First-principles data

| formula | space group | functional | result |
|---|---|---|---|
| Ti$_{8}$CuAgZn$_{2}$ | I4/mmm | HSE | unit cell volume 388.9 Å³; number of atoms in the cell 24 |
| HgS (mercury(II) sulfide) | P6$_{3}$mc | PET-MAD-S 1.6 (machine-learned potential) | cell volume V (Z = 4) 209.2 Å³ |
| Zr$_{2}$NbWS$_{8}$ | Imm2 | rVV10 | unit cell volume (24 atoms) 506.6 Å³; volume per atom 21.11 Å³ |
| CaGdTi$_{2}$O$_{6}$ | Pmn2$_{1}$ | r²SCAN | unit-cell volume (Z = 2) 228.0 Å³; volume per atom 11.40 Å³ |
| Zr4InC2Sb | P-6m2 | r²SCAN | unit cell volume 145.8 Å³; number of formula units Z 1; volume per atom 18.22 Å³ |
| ZnSnF$_{6}$ (zinc hexafluorostannate) | R$\bar{3}$ | LDA | unit cell volume (hexagonal axes) 247.8 Å³; number of atoms in the cell 24 |
| La$_{4}$PdO$_{7}$ | C2/m | HSE | unit-cell volume (24 atoms) 368.8 Å³ |
| KCuS | P4/nmm | r²SCAN | unit cell volume (6 atoms) 121.9 Å³ |
| Ru7Pt | Fmm2 | GFN1-xTB (tight binding) | conventional cell volume (Z = 4) 464.9 Å³ |
| Mg$_{3}$LaY$_{2}$Ag$_{3}$ | Amm2 | r²SCAN | unit cell volume (18 atoms) 438.3 Å³; volume per atom 24.35 Å³ |
| LaPbAlTiO$_{6}$ | I$\bar{4}$m2 | MACE-MPA-0 (machine-learned potential) | unit cell volume (Z = 2) 236.0 Å³ |
| Al$_{2}$S$_{2}$Se | I4$_{1}$md | GGA-PBEsol | unit-cell volume (20 atoms) 479.4 Å³; volume per atom 23.97 Å³ |
| Ra2InSbO6 | Fm-3m | r²SCAN | volume of the unit cell 590.8 Å³; number of formula units Z 4 |
| SmIr$_{2}$Sn$_{2}$ | I4/mmm | HSE | volume of the conventional unit cell 221.0 Å³; number of formula units Z 2 |
| AuSnSb | P4/nmm | PET-MAD-S 1.6 (machine-learned potential) | unit cell volume (6 atoms) 155.9 Å³ |
| AgAu3Sb | C2/c | r²SCAN | cell volume 380.2 Å³; number of formula units Z 4; volume per atom 19.01 Å³ |
| NiPt$_{3}$Pd$_{8}$Tl$_{4}$ | I4/mmm | SOGGA | conventional cell volume (Z = 2) 505.2 Å³; volume per atom 15.79 Å³ |
| Al$_{2}$GaAs$_{3}$ | R3 | GGA-PBEsol | unit cell volume (hexagonal axes, 36 atoms) 820.1 Å³ |
| Al$_{2}$InGa$_{5}$As$_{7}$Sb | Pm | r²SCAN | volume of the conventional unit cell 387.9 Å³; number of atoms in the cell 16 |
| Al3P2As | Imm2 | GGA-PBEsol | unit cell volume 255.6 Å³; number of formula units Z 2; volume per atom 21.30 Å³ |
| V$_{2}$W$_{3}$Ru | I4$_{1}$/amd | r²SCAN | conventional cell volume 351.8 Å³; number of formula units Z 4 |
| InTh$_{2}$Te$_{6}$ | Immm | r2SCAN+rVV10 | cell volume V (18 atoms) 635.4 Å³ |
| ScZnGeP | P4/nmm | GGA-PBEsol | conventional cell volume (8 atoms) 128.2 Å³; volume per atom 16.02 Å³ |
| BaNiPdP4 | I-4m2 | r²SCAN | unit-cell volume (14 atoms) 261.6 Å³ |
| WNb$_{3}$Se$_{4}$Te$_{4}$ | P3m1 | rVV10 | cell volume 301.5 Å³; number of atoms in the cell 12 |
| high-temperature monoclinic Bi$_{2}$MoO$_{6}$ | - | r2SCAN+rVV10 | conventional cell volume 2136 Å³; number of atoms in the cell 144 |
| Bi2O2Te | I4/mmm | GGA-PBEsol | unit cell volume 198.8 Å³; number of atoms in the cell 10; volume per atom 19.88 Å³ |
| MgMnPa$_{2}$O$_{8}$ | C2 | r²SCAN | unit cell volume (Z = 2) 279.6 Å³ |
| CuMgInTe$_{3}$ | Cm | HSE | volume of the unit cell 379.8 Å³; number of atoms in the cell 12 |
| BiSc$_{4}$Te$_{3}$ | P$\bar{6}$m2 | r2SCAN+rVV10 | unit cell volume (8 atoms) 207.3 Å³ |
| cubic tripotassium bismuthide | - | SevenNet-0 (machine-learned potential) | unit cell volume (16 atoms) 669.0 Å³ |
| HfRh$_{4}$In$_{3}$ | I4/mmm | r²SCAN | cell volume V 265.0 Å³; number of atoms in the cell 16; volume per atom 16.56 Å³ |